r2SCAN predicts that Ca₂ThTe₄ in Cmmm has a unit cell volume of 522.1 Å³ and a number of formula units Z of 2.
r2SCAN gives CaAlSn₅ in P3̄m1 a unit-cell volume of 2189 Å³ and a number of formula units Z of 10.
PET-OMAD-S (machine-learned potential) predicts that InN has a unit cell volume of 62.12 Å³ and a number of formula units Z of 2.
SevenNet-0 (machine-learned potential) predicts that K₂HfRuO₆ in Fm3̄m has a cell volume V of 522.7 Å³ and a number of atoms in the cell of 40.
EAM (force field) gives Fe₁₂Co₃Ni in Pm3̄m a volume of the conventional unit cell (16 atoms) of 185.4 Å³ and a volume per atom of 11.58 Å³.
PBEsol gives Mn3Fe7Co2Pd2 in P4mm (remark: doubtful: the cells may be in different spin or electronic states, so their differences needn't come from the stated change) a cell volume of 157.0 Å³ and a number of formula units Z of 1.
r2SCAN predicts that Sc₂TaNbO₈ in Pnc2 has a unit-cell volume of 278.0 Å³, a number of formula units Z of 2 and a volume per atom of 11.58 Å³.
PET-OMat-S (machine-learned potential) gives Zr₂TiC₂ in C2/m a conventional cell volume (Z = 4) of 291.5 Å³ and a volume per atom of 14.57 Å³.